Simulation summary

Se in place of Si at the interface of MoSi2(110) on Si(001), 1.12×10¹⁴ per cm² / r²SCAN (remark: the reference site may not be converged; an idealized interface; this method failed its lab check) / segregation energy from bulk Si -2.14 eV / segregation energy E_seg from the MoSi2 interior -2.79 eV / transfer energy from bulk Si to bulk MoSi2 0.65 eV
chromium titanium nitride CrTiN (space group P4/nmm) / r²SCAN / Cr-3d N(E_F) per eV per Cr atom 0.21 / Ti-3d N(E_F) per eV per Ti atom 0.44 / N-2p N(E_F) per eV per N atom 0.051
hafnium aluminum phosphide Hf4AlP (space group I422) / GGA-PBEsol / N(E) within ~0.2 eV of E_F 0.404 states/eV per atom / G_VRH 91.06 GPa / Young's modulus (Voigt–Reuss–Hill average) 224.3 GPa / single-crystal elastic constant C11 232.8 GPa / single-crystal elastic constant C12 90.33 GPa / single-crystal elastic constant C13 86.06 GPa
Sr2RhCu2 (space group Immm) / r²SCAN / DOS at the Fermi level 0.42 per eV per atom
C4CoHgN4S4 (space group I-4) / r²SCAN / net magnetization 0.2 μ_B/atom
Y8Si (space group Pbcm) / r²SCAN / net magnetization 0.5 μ_B/atom
Mo6B3C (space group Amm2) / GGA-PBEsol / E_form -0.2 eV/atom
lanthanum cobalt boride LaCo4B4 (space group P42/n), (110) facet, terminated by half a layer of La, with B beneath / r²SCAN / Δz of surface La (positive away from the slab center) -0.05 Å
L21 AlNbNi2 (111), Ni-terminated, with Nb beneath / r²SCAN / work function 4.6 eV
ferroelectric orthorhombic HfO2, pair made of the H interstitial and substitutional Sc on the Hf site / r²SCAN / (+1/0) charge transition level above the VBM -0.09 eV / (0/−2) charge transition level above the VBM 3.45 eV
calcium rhodium iridium boride Ca2Rh4IrB4 (space group Fmmm) / r²SCAN (remark: metallic, and in good metals electrons carry most of the heat) / B/G 1.96 / longitudinal sound velocity 6.19 km/s / v_t 3.41 km/s / average sound speed v_avg 3.80 km/s / T_Debye 474 K / κ_L,min 1.3 W/(m K)
titanium aluminum antimonide TiAlSb (space group I4/mmm) / r²SCAN / DOS at E_F with SOC 0.33 per eV per atom